crystal, space group, case, method, adsorption energy of OH in the RPA [eV]
Mg2PtTi2O8, C2/m, "(100) surface, sites: 1", "RPA, on RPBE's structures", 1.43